[DFT-r2SCAN] rhombohedral Zn3RuLa2 (R-3m): colour CIELAB (L*) = 82, colour CIELAB (a*) = -1, colour CIELAB (b*) = 0.00, colour CIELAB (C*) = 1